InSbF6 in C2/m, #12, uniaxial [100] strain of +3%
functional: DFT-LDA
average electron effective mass: 0.47 m_0

Cs3CaHg2F9 in P-3m1, #164
functional: r2SCAN meta-GGA
average electron effective mass: 0.56 m_0

Cs3InP2 in P-1
functional: r2SCAN+rVV10
average electron effective mass: 0.36 m_0

MgGa2SnO6 in R3, #146
functional: EV93
average electron effective mass: 0.27 m_0

K2(O2)F2 in P21/c, #14
functional: r2SCAN meta-GGA
average electron effective mass: 9.10 m_0

Na4Nd3TmS8 in R-3m, #166
functional: r2SCAN meta-GGA
average electron effective mass: 0.63 m_0

CdAl4P4Te in R3m, #160
functional: r2SCAN+D4
average electron effective mass: 0.34 m_0

Cu2AgTaSSe3 in Cm, #8
functional: mBJ
average electron effective mass: 1.23 m_0